{"formula": "ferroelectric KDP (monopotassium phosphate)", "xc": "G0W0 from r2SCAN", "least direct gap by G0W0 from r2SCAN [eV]": 9.29, "excess of the least direct gap over the band gap by G0W0 from r2SCAN [eV]": 0.00, "measured": "KH2PO4 (I-42d): band gap = 6.95 eV (298 K)"}
{"formula": "cadmium metaarsenate", "sg": "P-31m", "xc": "G0W0 from r2SCAN", "least direct gap by G0W0 from r2SCAN [eV]": 5.30, "excess of the least direct gap over the band gap by G0W0 from r2SCAN [eV]": 0.44}